First-principles data

| compound | symmetry | system | method | remark | result |
|---|---|---|---|---|---|
| triclinic Na2S2O8 | P-1 | n-type carriers | r²SCAN + SOC | The electrons are so heavy that they may hop rather than move in bands, which the calculation assumes | thermopower S with 1e+18 carriers/cm³ at 900 K -807 μV/K; thermopower S with 1e+19 carriers/cm³ at 900 K -609 μV/K; thermopower S with 1e+20 carriers/cm³ at 900 K -410 μV/K; thermopower S with 1e+21 carriers/cm³ at 900 K -206 μV/K |
| monoclinic TiGeO4 | P21/c | n-type carriers | r²SCAN + SOC | - | thermopower S with 1e+18 carriers/cm³ at 900 K -740 μV/K; thermopower S with 1e+19 carriers/cm³ at 900 K -542 μV/K; thermopower S with 1e+20 carriers/cm³ at 900 K -348 μV/K; thermopower S with 1e+21 carriers/cm³ at 900 K -181 μV/K |
| orthorhombic K2GeAs2 | Ibam | n-type carriers | r²SCAN + SOC | The undoped crystal's own electrons and holes change the coefficient by 10 μV/K or more up to 10¹⁸ per cm³ at 900 K, and the second set's often at heavier doping and lower temperature too. Those values hang on the gap, and on giving electrons and holes the same relaxation time. r2SCAN usually makes a gap too narrow. HSE06 gives these bands a gap of 1.58 eV | thermopower S with 1e+18 carriers/cm³ at 900 K -618 μV/K; thermopower S with 1e+19 carriers/cm³ at 900 K -553 μV/K; thermopower S with 1e+20 carriers/cm³ at 900 K -358 μV/K; thermopower S with 1e+21 carriers/cm³ at 900 K -172 μV/K |
| tetragonal AlZrSbO6 | P42nm | hole carriers | r²SCAN + SOC | - | thermopower S with 1e+18 carriers/cm³ at 900 K 708 μV/K; thermopower S with 1e+19 carriers/cm³ at 900 K 510 μV/K; thermopower S with 1e+20 carriers/cm³ at 900 K 313 μV/K; thermopower S with 1e+21 carriers/cm³ at 900 K 135 μV/K |
| monoclinic AgAlTeS | Cc | n-type carriers | r²SCAN + SOC | - | thermopower S with 1e+18 carriers/cm³ at 900 K -429 μV/K; thermopower S with 1e+19 carriers/cm³ at 900 K -239 μV/K; thermopower S with 1e+20 carriers/cm³ at 900 K -105 μV/K |
| P2O5 | Fdd2 | electrons | r²SCAN + SOC | - | thermopower S with 1e+18 carriers/cm³ at 900 K -560 μV/K; thermopower S with 1e+19 carriers/cm³ at 900 K -363 μV/K; thermopower S with 1e+20 carriers/cm³ at 900 K -178 μV/K |
| tetragonal Ag2BeSnTe4 | I-42m | hole carriers | r²SCAN + SOC | The undoped crystal's own electrons and holes change the coefficient by 10 μV/K or more up to 10²⁰ per cm³ at 300 K, up to 10²⁰ at 600 K and up to 10²¹ at 900 K, and the second set's often at heavier doping and lower temperature too. Those values, of which some even have their sign reversed, hang on the overlap, and on giving electrons and holes the same relaxation time. r2SCAN can close a real gap | thermopower S with 1e+18 carriers/cm³ at 900 K -9 μV/K; thermopower S with 1e+19 carriers/cm³ at 900 K -6 μV/K; thermopower S with 1e+20 carriers/cm³ at 900 K 27 μV/K; thermopower S with 1e+21 carriers/cm³ at 900 K 104 μV/K |
| orthorhombic Ba5As2OS | Cmc21 | n-type carriers | HSE06 + SOC | - | thermopower S with 1e+18 carriers/cm³ at 900 K -548 μV/K; thermopower S with 1e+19 carriers/cm³ at 900 K -354 μV/K; thermopower S with 1e+20 carriers/cm³ at 900 K -169 μV/K |
| orthorhombic Ca5Ga2Sb6 | Pbam | n-type carriers | HSE06 + SOC | - | thermopower S with 1e+18 carriers/cm³ at 900 K -43 μV/K; thermopower S with 1e+19 carriers/cm³ at 900 K -109 μV/K; thermopower S with 1e+20 carriers/cm³ at 900 K -170 μV/K; thermopower S with 1e+21 carriers/cm³ at 900 K -38 μV/K |
| monoclinic Mg(ClO3)2·2H2O | P21/c | n-type carriers | r²SCAN + SOC | - | thermopower S with 1e+18 carriers/cm³ at 900 K -822 μV/K; thermopower S with 1e+19 carriers/cm³ at 900 K -624 μV/K; thermopower S with 1e+20 carriers/cm³ at 900 K -426 μV/K; thermopower S with 1e+21 carriers/cm³ at 900 K -233 μV/K |
| orthorhombic Ga2GeO4 | Ama2 | n-type carriers | r²SCAN + SOC | - | thermopower S with 1e+18 carriers/cm³ at 900 K -806 μV/K; thermopower S with 1e+19 carriers/cm³ at 900 K -608 μV/K; thermopower S with 1e+20 carriers/cm³ at 900 K -410 μV/K; thermopower S with 1e+21 carriers/cm³ at 900 K -220 μV/K |
| monoclinic Y(SeO3)F | P21/c | hole carriers | r²SCAN + SOC | - | thermopower S with 1e+18 carriers/cm³ at 900 K 813 μV/K; thermopower S with 1e+19 carriers/cm³ at 900 K 615 μV/K; thermopower S with 1e+20 carriers/cm³ at 900 K 416 μV/K; thermopower S with 1e+21 carriers/cm³ at 900 K 216 μV/K |
| tetragonal Ag2CdSiS4 | I-42m | n-type carriers | r²SCAN + SOC | - | thermopower S with 1e+18 carriers/cm³ at 900 K -448 μV/K; thermopower S with 1e+19 carriers/cm³ at 900 K -255 μV/K; thermopower S with 1e+20 carriers/cm³ at 900 K -98 μV/K |
| ZrAs2O7 | C2/c | holes | HSE06 + SOC | - | thermopower S with 1e+18 carriers/cm³ at 900 K 817 μV/K; thermopower S with 1e+19 carriers/cm³ at 900 K 619 μV/K; thermopower S with 1e+20 carriers/cm³ at 900 K 421 μV/K; thermopower S with 1e+21 carriers/cm³ at 900 K 226 μV/K |
| orthorhombic Sr2ZnP2 | Cmc21 | n-type carriers | HSE06 + SOC | - | thermopower S with 1e+18 carriers/cm³ at 900 K -589 μV/K; thermopower S with 1e+19 carriers/cm³ at 900 K -392 μV/K; thermopower S with 1e+20 carriers/cm³ at 900 K -207 μV/K; thermopower S with 1e+21 carriers/cm³ at 900 K -85 μV/K |
| monoclinic BaTa2N4 | Cc | n-type carriers | HSE06 + SOC | - | thermopower S with 1e+18 carriers/cm³ at 900 K -779 μV/K; thermopower S with 1e+19 carriers/cm³ at 900 K -581 μV/K; thermopower S with 1e+20 carriers/cm³ at 900 K -383 μV/K; thermopower S with 1e+21 carriers/cm³ at 900 K -189 μV/K |